DFT results

trigonal InAl3N2P2 (space group P3m1, trigonal), Si atom occupying an Al lattice site (site 2 of 3), 1 in 12; LDA (remark: doubtful: it includes the strain energy of another functional's geometry); substitution energy: 2.14 eV
MoIr3 (space group P63/mmc), Ag substituting for Mo, 1 in 6; PET-MAD-S 1.6 (machine-learned potential); substitution energy: 2.53 eV
orthorhombic CuSiO3 (space group Pmma, orthorhombic), Ca atom occupying a Cu lattice site, 1 in 8; r2SCAN+rVV10 (remark: not the ground state); substitution energy: -4.87 eV
huanzalaite (MgWO4), Y atom occupying a W lattice site, 1 in 8; HSE (remark: doubtful: two programs disagree under PBEsol); substitution energy: 4.35 eV
SC16 GaAs, Li atom occupying a Ga lattice site, 1 in 32; r2SCAN+D4+SOC (remark: doubtful: it includes the strain energy of another functional's geometry); substitution energy: 0.44 eV
monoclinic Pd2NiTe4 (space group C2/m, monoclinic), In atom occupying a Pd lattice site, 1 in 8; r²SCAN; substitution energy: 0.60 eV
trigonal V10Ge7 (space group P-31m, trigonal), Sb atom occupying a Ge lattice site (12-fold site), 1 in 14; HSE; substitution energy: 1.20 eV
rhombohedral ScHCl (space group R-3m, rhombohedral), W atom occupying a Sc lattice site, 1 in 8; rVV10; substitution energy: 5.47 eV
tetragonal Ti4O5 (space group I4/m, tetragonal), W atom occupying a Ti lattice site, 1 in 16; HSE; substitution energy: 4.36 eV
TaMo2CrN2 (space group P4mm), Pb substituting for Ta, 1 in 4; GGA-PBEsol; substitution energy: 6.87 eV
hexagonal BaCuBi (space group P6_3/mmc, hexagonal), Sn atom occupying a Bi lattice site, 1 in 8; optPBE-vdW; substitution energy: 0.47 eV
tetragonal Ni3ZnAl2 (space group P4/mmm, tetragonal), Cu atom occupying an Al lattice site, 1 in 8; PET-OMat-S (machine-learned potential); substitution energy: 1.19 eV
thortveitite-type Sc2Ge2O7, Te atom occupying a Ge lattice site, 1 in 6; r2SCAN+D3(BJ) (remark: doubtful: the cell isn't fully relaxed); substitution energy: 3.88 eV
rhombohedral Ba2LaTaO6 (space group R-3, rhombohedral), Hf atom occupying a La lattice site, 1 in 4; r²SCAN; substitution energy: 0.94 eV
monoclinic Sn3GeSi6 (space group Cm, monoclinic), Pb atom occupying a Sn lattice site (site 1 of 3), 1 in 9; PET-OMAD-S (machine-learned potential); substitution energy: 0.62 eV
marcasite-type RuN2, Li atom occupying a Ru lattice site, 1 in 8; GGA-PBEsol; substitution energy: -0.50 eV
thortveitite-type Mn2P2O7 (space group C2/m, monoclinic), Bi atom occupying a Mn lattice site, 1 in 8; r2SCAN+rVV10 (remark: not the ground state); substitution energy: 3.60 eV
B1 ScS, Cr atom occupying a Sc lattice site, 1 in 16; MS-B86bl (remark: doubtful: it includes the strain energy of another functional's geometry); substitution energy: 2.55 eV
orthorhombic YCuS2 (space group Pnma, orthorhombic), Se atom occupying a S lattice site (4-fold site), 1 in 16; r²SCAN; substitution energy: 0.47 eV
LiBiO3 (space group R3c), Hf substituting for Bi, 1 in 8; r²SCAN; substitution energy: -6.73 eV
2H-TaSe2 (space group P6_3/mmc, hexagonal), Sb atom occupying a Ta lattice site, 1 in 8; PET-OMat-S (machine-learned potential) (remark: doubtful: it includes the strain energy of another functional's geometry); substitution energy: 3.34 eV
triclinic Ga5Al2Sb7 (space group P1, triclinic), Si atom occupying a Ga lattice site (site 1 of 3), 1 in 10; r2SCAN+SOC (remark: doubtful: it includes the strain energy of another functional's geometry); substitution energy: 1.60 eV
orthorhombic Co2Si, Sn atom occupying a Co lattice site (site 1 of 2), 1 in 16; MACE-MPA-0 (machine-learned potential); substitution energy: 2.17 eV
monoclinic AsTe2 (space group C2/m, monoclinic), Cl atom occupying a Te lattice site (3-fold site), 1 in 24; optB88-vdW (remark: doubtful: it includes the strain energy of another functional's geometry); substitution energy: -1.07 eV